Formula; Symmetry; System; Theory; Remark; γ_surf [J/m2]
cadmium silicon arsenide (CdSiAs2); R3m; (11-20)-oriented surface, 8.3 Å film; PBE; -; 0.2
(11-21) B2 La1 Ru3 surface; P6/mmm; -; PBE; -; 1.8
Li2IrGa; F-43m; (110) surface; PBE; -; 1.1
(0001) hexagonal gadolinium chloride surface; -; 4.0 Å film; PET-OMat-S (machine-learned potential); -; 0.0
(100) In3 La1 surface; Pm-3m; -; r2SCAN; -; 0.8
(001) orthorhombic-I hafnium oxide surface; Pbca; 5.0 Å film; PBE; -; 1.6
(001) Al3 Ga1 O6 surface; Cm; -; r2SCAN; -; 1.7
(111) C15 Laves phase BaPt2 surface; -; another cut; r2SCAN; -; 1.0
(111) Heusler YCu2In surface; -; -; PBE; -; 1.2
(201) pyrite iron disulfide surface; Pa-3; no spin; r²SCAN+rVV10; -; 1.9
(11-20) Cd1 Mg1 S1 Se1 surface; R3m; 6.2 Å film; PBE+D4; doubtful: it includes the strain energy of another functional's geometry; 0.6
(101) Sn3 Th5 surface; I4/mcm; -; PBE; -; 1.0
TiAsTe; Immm; (011) surface; r2SCAN; -; 0.3
(01-12) As2 Cu1 La1 Zn1 surface; P3m1; -; r2SCAN; -; 0.6
(11-20) Pb1 S2 Ta1 surface; P63/mmc; 6.8 Å film; PBEsol; doubtful: it includes the strain energy of another functional's geometry; 1.2
PaOS; P4/nmm; (001) surface; PBE; -; 0.4